DFT results

We ran r2SCAN+U on Ni2(SeO3)F2 (Pnma) and found that its volume of the unit cell is 372.8 Å³ and its number of atoms in the cell is 32.